Simulation summary

TiTa5Al2C4 [P-3m1], neutral Ta-on-Al antisite, 48-atom cell / r2SCAN meta-GGA / max. displacement of host atoms 0.068 Å
Ag4Cu3 [R3m], neutral Ag interstitial, 28-atom cell / r2SCAN meta-GGA / max. displacement of host atoms 2.795 Å